{"formula": "BaSb", "sg": "#187", "xc": "r²SCAN+rVV10", "E_above_hull [meV/atom]": 24, "atomization energy per atom [eV atom⁻¹]": 3.71, "density [g/cm^3]": 5.03, "formation enthalpy with spin-orbit coupling [eV atom⁻¹]": -1.202}
{"formula": "MgZnO₂", "sg": "#160", "case": "(10-10) in-plane biaxial strain of +3.6%", "xc": "r2SCAN", "volume [A^3/atom]": 12.2}